Computed values

rhombohedral CsGaAl$_{2}$I$_{8}$ (R$\bar{3}$) by r2SCAN+rVV10 => volume 41.6 Å³/atom
cubic Bi$_{2}$O$_{3}$ (I$\bar{4}$3d) by r2SCAN meta-GGA => formation energy -1.12 eV/atom [expt.: Bi2O3 (P21/c): formation enthalpy -577 kJ/mol (298 K)]
Gd$_{3}$BiO$_{3}$(100)/GaAs(100), lattice match 2 by r2SCAN+rVV10 with HSE06 band edges (remark: 4f levels left out) => valence offset (film less substrate) 1.16 eV, conduction offset (film less substrate) 0.471 eV
rhombohedral LiNbO$_{2}$ (R3m), niobium vacancy (V$_\text{Nb}$), in the growth environment that most promotes this defect by r2SCAN with HSE06 band edges => formation energy with Fermi level at valence band top (charge -3) 5.39 eV
Sr4SnO6 (R-3c) by r2SCAN meta-GGA => highest phonon frequency 572 cm-1, mean phonon frequency 266 cm-1, Debye temperature of the mean phonon frequency 511 K, widest phonon gap 8 cm-1, zero point energy 49.6 meV/atom, isochoric specific heat at 298 K 0.413 J/(g K)
Sr2Pt3Au4 (Fmmm) by r2SCAN meta-GGA => field gradient Vzz (Sr) 3.81 ×10²¹ V/m², field gradient's asymmetry (Sr) 0.15, quadrupole coupling size (Sr) 28.1 MHz, highest NQR line (Sr) 4.68 MHz
orthorhombic MoCoGe (Pnma) by r2SCAN meta-GGA => magnetisation 0.29 T, spin polarisation at Fermi level 36 %
tetragonal TmOs$_{2}$Si$_{2}$ (I4/mmm) by r2SCAN meta-GGA => interband ε2 (3 eV) 11, interband ε2 (5 eV) 9.9
orthorhombic Li$_{2}$SrI$_{4}$ (Cmmm) by r2SCAN+rVV10 => magnetic moment 0.00 μB/atom
triclinic Ba$_{8}$Bi$_{4}$O$_{17}$ (P1) by r2SCAN meta-GGA => elastic constant (C24) 2.7 GPa, elastic constant (C25) 8.4 GPa, elastic constant (C26) 0.3 GPa, elastic constant (C34) 0.2 GPa, elastic constant (C35) -3.9 GPa, elastic constant (C36) -0.6 GPa
rhombohedral Mg$_{2}$FePtO$_{6}$ (R3), at a temperature of 600 K by r2SCAN+U => median free path (heat carriers) 23 nm, median speed (heat carriers) 3.4 km/s, median lifetime (heat carriers) 6.2 ps
monoclinic ZnCo$_{16}$Ge$_{7}$O$_{32}$ (Cm) by HSE06 hybrid DFT => calculated band gap 1.48 eV